1. Ga₂BNP₂ [#8]: HSE06 calculated lowest direct band-gap energy E_dir 1.391 eV, directional harmonic mean hole mass ⟨1/mh*⟩⁻¹ 0.292 m₀
2. Y2CoNi3Si4 [P-4m2]: r²SCAN bulk modulus 147 GPa